P-3m1 Mg(OH)2(0001) on I4/mmm WSi2(001) by r²SCAN+rVV10 (remark: this method missed its lab check) -> electronic permittivity of the film along the normal 2.55